Crystal	Space group	Case	Functional	Remark	Result
Y3Ni4	Cmcm	-	r2SCAN meta-GGA	-	states at the Fermi level 0.70 per eV per atom
K<sub>3</sub>Sn<sub>5</sub>Cl<sub>3</sub>F<sub>10</sub>	Cmcm	-	r²SCAN+rVV10	-	mean electron mass 1.00 m_e
ScMg<sub>2</sub>Zr	P4mm	-	r2SCAN meta-GGA	-	unscreened plasma energy of free electrons 3.31 eV; least unscreened plasma energy over polarisations 1.94 eV; lowest plasmon 13.16 eV; plasmonic quality −ε1/ε2 at 633 nm 0.20; sunlight absorbed by an opaque piece 37 %; daylight through a 10 nm film 19 %
WMoSSe<sub>3</sub>	Pm	+1.6% uniaxial strain parallel to [010]	GFN1-xTB (tight binding)	doubtful: it relaxed to a cell whose proportions differ from the given one's by over 8%	volume 19.0 Å³/atom